{"compound": "Mg2YZn3", "space_group": "P4/mmm", "method": "r2SCAN", "unit cell volume [Å³]": 113.4, "number of formula units Z": 1}
{"compound": "La2PtAu", "space_group": "R3m", "method": "PBEsol", "unit cell volume (hexagonal axes, 12 atoms) [Å³]": 331.7}
{"compound": "Ru4RhAl5", "space_group": "P4/m", "method": "r2SCAN+SOC", "cell volume V [Å³]": 132.4, "number of atoms in the cell": 10, "volume per atom [Å³]": 13.24}
{"compound": "BaMg2Mo3O12", "space_group": "P6_3/m", "method": "r2SCAN+U", "unit cell volume (Z = 2) [Å³]": 628.2}
{"compound": "V2Co", "space_group": "I4/mcm", "method": "HSE12+SOC", "unit cell volume (Z = 4) [Å³]": 145.2}
{"compound": "WRuCoNi", "space_group": "Pmmm", "method": "r2SCAN+rVV10", "cell volume V (Z = 1) [Å³]": 49.52, "volume per atom [Å³]": 12.38}
{"compound": "MoCo3NiSi7", "space_group": "Pmm2", "method": "r2SCAN", "cell volume (Z = 1) [Å³]": 156.4}
{"compound": "AgIr2Cu", "space_group": "P4/mmm", "method": "HSEsol", "cell volume V [Å³]": 55.88, "number of atoms in the cell": 4}
{"compound": "ordered Cd0.5Hg0.5S", "space_group": "P4/mmm", "method": "PBE", "cell volume [Å³]": 84.67, "number of atoms in the cell": 4, "volume per atom [Å³]": 21.17}
{"compound": "wurtzite ZnTe", "method": "MACE-MPA-0 (machine-learned potential)", "volume of the unit cell [Å³]": 119.7, "number of formula units Z": 2, "volume per atom [Å³]": 29.93}
{"compound": "RuNiCu5Al", "space_group": "Pmm2", "method": "r2SCAN", "conventional cell volume (Z = 1) [Å³]": 95.56}
{"compound": "KLuS2", "space_group": "P-3m1", "method": "HSE06", "volume of the unit cell [Å³]": 101.2, "number of formula units Z": 1, "volume per atom [Å³]": 25.29}
{"compound": "Ta2Re", "space_group": "I4/mmm", "method": "MS-PBEl", "unit cell volume [Å³]": 99.12, "number of atoms in the cell": 6}
{"compound": "α-NaVO3", "space_group": "C2/c", "method": "PBE", "unit cell volume (Z = 8) [Å³]": 593.3}
{"compound": "IClF6", "space_group": "Cm", "method": "PET-MAD-S 1.6+D3(BJ) (machine-learned potential)", "unit-cell volume (Z = 2) [Å³]": 249.3}
{"compound": "rock-salt TaC", "method": "PBE", "conventional cell volume (Z = 4) [Å³]": 89.83}
{"compound": "Ba2ZrPbO6", "space_group": "Fm-3m", "method": "PET-OMAD-S (machine-learned potential)", "volume of the conventional unit cell (Z = 4) [Å³]": 605.8, "volume per atom [Å³]": 15.14}
{"compound": "HfAgSi", "space_group": "P-6m2", "method": "rev-vdW-DF2", "unit-cell volume (Z = 1) [Å³]": 51.78, "volume per atom [Å³]": 17.26}
{"compound": "NbIrSi", "space_group": "F-43m", "method": "LDA", "conventional cell volume (Z = 4) [Å³]": 200.3, "volume per atom [Å³]": 16.70}
{"compound": "GeSc4STe6", "space_group": "P-3m1", "method": "r2SCAN+rVV10", "conventional cell volume [Å³]": 333.9, "number of atoms in the cell": 12}
{"compound": "WSi3C4", "space_group": "Amm2", "method": "TM", "volume of the conventional unit cell [Å³]": 176.0, "number of atoms in the cell": 16, "volume per atom [Å³]": 11.00}
{"compound": "MgSb2Te4", "space_group": "Fd-3m", "method": "r2SCAN+rVV10", "unit-cell volume [Å³]": 1936, "number of atoms in the cell": 56}
{"compound": "Li2GeWO6", "space_group": "R-3", "method": "PBE", "unit cell volume (hexagonal axes, Z = 3) [Å³]": 294.4, "volume per atom [Å³]": 9.813}
{"compound": "Mg3Hg2O5", "space_group": "I4/mmm", "method": "r2SCAN", "conventional cell volume [Å³]": 237.3, "number of formula units Z": 2}
{"compound": "RbGaSnTe4", "space_group": "P4/nbm", "method": "r2SCAN+rVV10", "unit-cell volume [Å³]": 547.1, "number of atoms in the cell": 14, "volume per atom [Å³]": 39.08}
{"compound": "klockmannite CuSe", "method": "r2SCAN+rVV10", "unit cell volume (12 atoms) [Å³]": 235.0, "volume per atom [Å³]": 19.58}
{"compound": "TaVO5", "space_group": "I4mm", "method": "PBE", "cell volume (14 atoms) [Å³]": 242.6}
{"compound": "GaAlNP", "space_group": "P3m1", "method": "PET-OMat-S (machine-learned potential)", "unit cell volume (Z = 1) [Å³]": 63.70, "volume per atom [Å³]": 15.93}
{"compound": "PdGeSe", "space_group": "P2_13", "method": "r2SCAN+rVV10", "unit cell volume [Å³]": 222.0, "number of formula units Z": 4}
{"compound": "SrCaCeIrO6", "space_group": "P2_1", "method": "r2SCAN+U", "unit cell volume [Å³]": 272.8, "number of atoms in the cell": 20}
{"compound": "Li2BeGe", "space_group": "Imm2", "method": "r2SCAN", "volume of the unit cell (Z = 2) [Å³]": 98.79, "volume per atom [Å³]": 12.35}
{"compound": "Nb5Cr4Fe", "space_group": "P4/mmm", "method": "r2SCAN", "cell volume (10 atoms) [Å³]": 148.2}